Computed values

Crystal	Symmetry	Case	Functional	Result
SnMg6Ca3GeSi3	No. 173	-	DFT-r2SCAN	density 2.86 g/cm³; energy above competing phases 31 meV/atom; cohesive energy 3.11 eV/atom
Bi4Zn3NiSc	No. 160	-	r²SCAN+rVV10	volume 23.6 Å³ per atom
Au3Mg	I4/mmm	-	DFT-r2SCAN	density 14.77 g/cm³; mean distance to the nearest neighbour 2.896 Å; lattice constant a 4.096 Å; lattice constant c 8.249 Å; mean distance from the Mg site to its 12 nearest neighbours 2.903 Å
Nb7TaAl8O32	No. 3	-	DFT-r2SCAN	density 5.38 g/cm³; cohesive energy 6.69 eV/atom
AuLaO	No. 166	-	DFT-r2SCAN	electron effective mass 0.62 electron masses
TcGdLi4O6	No. 5	-	DFT-r2SCAN	energy above hull 71 meV/atom; cohesive energy 5.10 eV/atom; density 4.94 g/cm³
InZnY2(110) surface	No. 123	d_slab = 10.1 Å	DFT-r2SCAN	density of states within about 0.2 eV of the Fermi level 0.878 states/eV per atom
BaSi4O9	P-6c2	In substituting for Si (6-fold site), 1 in 8	DFT-r2SCAN	substitution energy 5.74 eV